DFT results

## SnCu2Ni (P4/mmm)
DFT-r2SCAN results
minimum optical phonon frequency ω_min at the Γ point (imaginary modes negative): 128.7 1/cm
coefficient of linear expansion at 300 K averaged over the three principal axes: 16.49 10⁻⁶/K
mean Gruneisen parameter ⟨γ⟩ (300 K): 2.442
heat capacity C_p at 300 K: 100.20 J/(mol K)
absolute entropy at 298.15 K: 145.32 J/(mol K)

## RuVTa (P4/nmm)
DFT-r2SCAN results
energy above the hull (EAH): 56 meV per atom
energy of cohesion: 6.64 eV per atom
electronic density of states at the Fermi level N(E_F): 0.57 per eV per atom
unenhanced Sommerfeld coefficient γ: 4.02 mJ/(mol K²)
mass density: 12.34 g/cc
formation energy per atom including spin-orbit coupling: -0.337 eV per atom

## LaCoSi (P21/c)
DFT-r2SCAN results
energy above the hull (EAH): 38 meV per atom
energy of cohesion: 5.05 eV per atom
electronic density of states at the Fermi level N(E_F): 0.43 per eV per atom
unenhanced Sommerfeld coefficient γ: 3.03 mJ/(mol K²)
mass density: 6.38 g/cc

## FeLiP2O7 (P2_1)
r2SCAN+U results
C_V,m at 50 K: 20 J/(mol K)
C_V,m at 100 K: 63 J/(mol K)
C_V,m at 200 K: 133 J/(mol K)
C_V,m at 298 K: 176 J/(mol K)
C_V,m at 600 K: 235 J/(mol K)
C_V,m at 1000 K: 258 J/(mol K)

## Ti3Si (Pm-3n)
PBEsol+DMFT results
electronic specific heat coefficient C_el/T: 18.328 mJ/(mol K²)

## Fe2V3 (P4/mmm)
DFT-r2SCAN results
energy above the hull (EAH): 34 meV per atom
energy of cohesion: 4.74 eV per atom
electronic density of states at the Fermi level N(E_F): 0.79 per eV per atom
unenhanced Sommerfeld coefficient γ: 9.35 mJ/(mol K²)
mass density: 6.90 g/cc

## GaBa8Ge2 (C2/m)
DFT-r2SCAN results
energy above the hull (EAH): 50 meV per atom
energy of cohesion: 2.84 eV per atom
electronic density of states at the Fermi level N(E_F): 0.28 per eV per atom
unenhanced Sommerfeld coefficient γ: 7.4 mJ/(mol K²)
mass density: 4.62 g/cc

## CdNa2Te2 (Ibam)
r2SCAN+rVV10, harmonic, at constant volume results
C_V(298 K) from r2SCAN harmonic phonons: 122.0 J/(mol K)

## HfZrNb2Sn2 (I4mm)
PBEsol+DMFT results
electronic specific heat coefficient C_el/T: 8.886 mJ/(mol K²)

## a-B0.7Si0.3O1.65
r2SCAN+rVV10 results
remark: a learned potential made the glass
vibrational entropy (300 K): 1.66 k_B per atom
zero-point vibrational energy: 122 meV per atom

## Pd2SrBa2 (P4/mbm)
DFT-r2SCAN results
energy above the hull (EAH): 43 meV per atom
energy of cohesion: 3.29 eV per atom
electronic density of states at the Fermi level N(E_F): 0.29 per eV per atom
unenhanced Sommerfeld coefficient γ: 3.45 mJ/(mol K²)
mass density: 5.75 g/cc

## double perovskite YBa2SbO6 (Fm-3m)
r2SCAN, harmonic results
entropy of lattice vibrations at 298 K at the r2SCAN level: 249 J/(mol K)
highest Γ-point phonon frequency without LO-TO splitting (r2SCAN): 760 1/cm
r2SCAN most negative phonon frequency (0 if no imaginary modes): 0 1/cm
r2SCAN frequency of the lowest optical mode at Γ (negative values denote imaginary frequencies): 26 1/cm
phonon DOS centroid (r2SCAN): 296 1/cm
r2SCAN ZPE: 55.0 meV per atom